Calculated properties

ZrTi2O6 (space group P1) by r2SCAN (remark: signs depend on the cell's orientation) → ionic contribution to the clamped EO tensor element r63 2.77 pm/V, ionic contribution to the clamped EO tensor element r41 2.72 pm/V, ionic contribution to the clamped EO tensor element r11 -1.33 pm/V, ionic contribution to the clamped EO tensor element r21 -1.24 pm/V, ionic contribution to the clamped EO tensor element r31 -1.05 pm/V, ionic contribution to the clamped EO tensor element r33 -0.93 pm/V
ordered Mg0.5Cd0.5SiP2 (space group I-4) by r2SCAN (remark: signs depend on the cell's orientation) → ionic contribution to the clamped EO tensor element r41 0.03 pm/V, ionic contribution to the clamped EO tensor element r63 0.05 pm/V, ionic contribution to the clamped EO tensor element r13 -0.03 pm/V, ionic contribution to the clamped EO tensor element r51 0.03 pm/V
MgGeP2 (space group I-42d) by r2SCAN (remark: signs depend on the cell's orientation) → ionic contribution to the clamped EO tensor element r63 0.62 pm/V, ionic contribution to the clamped EO tensor element r41 0.44 pm/V
Cu2WTe4 (space group I-42m) by r2SCAN and r2SCAN+rVV10 (remark: signs depend on the cell's orientation) → ionic contribution to the clamped EO tensor element r41 0.79 pm/V, ionic contribution to the clamped EO tensor element r63 0.94 pm/V
Cd4BeSe5 (space group I-4) by r2SCAN and r2SCAN+rVV10 (remark: signs depend on the cell's orientation) → ionic contribution to the clamped EO tensor element r41 -0.62 pm/V, ionic contribution to the clamped EO tensor element r63 -0.47 pm/V, ionic contribution to the clamped EO tensor element r51 -0.43 pm/V, ionic contribution to the clamped EO tensor element r13 -0.40 pm/V